Computed values

According to r2SCAN+rVV10, HgGaSCl [P3m1] has a CBM effective mass of 0.26 m_e.
At the DFT (PBEsol) level, Rb2CuAuI4Br2 [Fmmm] shows a CBM effective mass of 0.23 m_e.
According to BEEF-vdW, CaTl2GeSe4 [I-42m] has a CBM effective mass of 0.59 m_e.
At the r2SCAN+rVV10 level, Rb3PaSe8 [I-42m] shows a CBM effective mass of 8.10 m_e.
According to DFT-LDA, ZrPtS4 [P2/m] (biaxial ε_∥ = -1%, (100) plane) has a CBM effective mass of 0.41 m_e.
According to AM05, SnGe2S6 [C2/c] has a CBM effective mass of 0.44 m_e.
According to HLE17, RaPdBr6 [R-3m] (remark: doubtful: the gap is so narrow that the bands may be inverted) has a CBM effective mass of 0.40 m_e.
According to r2SCAN+rVV10, TlPSeS2 [Immm] has a CBM effective mass of 0.76 m_e.
According to BLYP, LiGeNO [Pmmn] has a CBM effective mass of 0.24 m_e.
According to rVV10, As2SSe2 [C2/m] has a CBM effective mass of 0.13 m_e.
At the r2SCAN+D3(BJ) level, C2HgN2 [I-42d] (+1.5% shear deformation between [110] and [001]) shows a CBM effective mass of 1.24 m_e.
At the r2SCAN+rVV10 level, C10H6B2F4N4 [C2/m] (at 4 GPa) shows a CBM effective mass of 3.56 m_e.